DFT results

We ran r2SCAN on BiCu₂O₆Y (No. 146) (remark: doubtful) and found that its unit-cell volume (hexagonal axes) is 336.1 Å³ and its number of formula units Z is 3.
We ran TM on AuLiP₂ (No. 8) and found that its unit-cell volume is 147.1 Å³, its number of atoms in the cell is 8 and its volume per atom is 18.39 Å³.
We ran SevenNet-0+D3(BJ) (machine-learned potential) on CCdFKO₃ (No. 187) and found that its unit-cell volume is 99.25 Å³ and its number of formula units Z is 1.
We ran r2SCAN on Ba4Al6O12Te (I-43m) and found that its unit-cell volume is 886.2 Å³ and its number of formula units Z is 2.
When CoCu₆Pt (No. 123) is calculated with PBEsol, the unit-cell volume is 94.12 Å³ and the number of formula units Z is 1.
We ran r2SCAN on Cl₄Na₂Zn (No. 62) and found that its unit-cell volume (28 atoms) is 700.8 Å³.
We ran r2SCAN on AgCu₅Sb₂Sn₂ (No. 6) and found that its unit-cell volume (Z = 1) is 177.4 Å³.
We ran r²SCAN+rVV10 on Br₃Ca₃P (No. 214) and found that its unit-cell volume (Z = 8) is 1606 Å³.